First-principles data

LuIr (P6_3/mmc), -2.4% [0001] uniaxial strain | MACE-MPA-0 (machine-learned potential) (remark: doubtful: it relaxed to a cell whose proportions differ from the given one's by over 8%) | strain energy per atom 4.807 meV/atom | uniaxial stress (+ tensile, − compressive) -2.966 GPa
KTlSeS (Ima2), uniaxially strained by +2.25% along [010], zero transverse strain | PBEsol | strain energy per atom 1.564 meV/atom | uniaxial stress (+ tensile, − compressive) 0.792 GPa
monoclinic BaBiO3 (C2/m), +2% biaxial strain in the (001) plane | SevenNet-l3i5 (machine-learned potential) | strain energy per atom 6.799 meV/atom | avg. in-plane stress (+ = tension) 3.128 GPa
Sn4S3Te (Amm2), +1.6% biaxial strain parallel to (100) | AM05 | strain energy per atom 3.753 meV/atom | avg. in-plane stress (+ = tension) 1.337 GPa
In2GaAlP4 (Pm), uniaxially strained by -3% along [010], zero transverse strain | PBEsol | strain energy per atom 8.842 meV/atom | uniaxial stress (+ tensile, − compressive) -4.238 GPa
GeSi3 (P-4m2), -1.5% biaxial strain parallel to (001) | r2SCAN | strain energy per atom 5.309 meV/atom | avg. in-plane stress (+ = tension) -2.758 GPa
Au3Cu (Pm-3m), +2% equibiaxial strain in (110), other strain components zero | mBEEF | strain energy per atom 9.765 meV/atom | avg. in-plane stress (+ = tension) 6.430 GPa
4H-germanium, uniaxially strained by +3% along [0001], zero transverse strain | PET-MAD-S 1.6 (machine-learned potential) | strain energy per atom 8.053 meV/atom | uniaxial stress (+ tensile, − compressive) 3.626 GPa
Hf3Rh2PdAl3 (P-62m), -3% biaxial strain in the (0001) plane | PBEsol (remark: doubtful) | strain energy per atom 14.53 meV/atom
CrMnPt6 (P4/mmm), +2% biaxial strain parallel to (110) | r2SCAN (remark: doubtful) | strain energy per atom 13.40 meV/atom
Ga4P2AsSb (P3m1), +3% biaxial strain in the (0001) plane | GFN1-xTB (tight binding) | strain energy per atom 16.82 meV/atom | avg. in-plane stress (+ = tension) 3.481 GPa
CaPtAs2O8 (C2/m), +1% biaxial strain in the (001) plane | PBEsol | strain energy per atom 0.911 meV/atom | avg. in-plane stress (+ = tension) 1.123 GPa
MgHg3S2Se2 (R3m), +2% biaxial strain parallel to (0001) | PBEsol | strain energy per atom 5.763 meV/atom | avg. in-plane stress (+ = tension) 1.760 GPa
BeO (beryllium monoxide) (P4_2/mnm), -0.5% [001] uniaxial strain | PBEsol | strain energy per atom 0.277 meV/atom | uniaxial stress (+ tensile, − compressive) -2.061 GPa
WMoS3Se, two-dimensional (2D) nanosheet, ΔL/L_0 = +2% along the in-plane direction orthogonal to a shortest lattice vector, other dimensions clamped | PBEsol | strain energy per atom 4.883 meV/atom | 2D uniaxial stress σ (positive in tension) 2.634 N/m
chalcopyrite AgAlS2 (I-42d), -1.2% biaxial strain in the (001) plane | PET-OMAD-S (machine-learned potential) | strain energy per atom 1.245 meV/atom | avg. in-plane stress (+ = tension) -0.810 GPa